Rb2Te2 in Pbam
functional: r2SCAN+rVV10
atomic volume: 38.6 Å^3/atom

Ca2TiPt7P3 in I-4m2
functional: r²SCAN
atomic volume: 16.8 Å^3/atom

RhSbS in P213
functional: r2SCAN+D4
atomic volume: 18.4 Å^3/atom

K2AgHgAsSe in P-3m1
functional: r2SCAN+rVV10
atomic volume: 27.7 Å^3/atom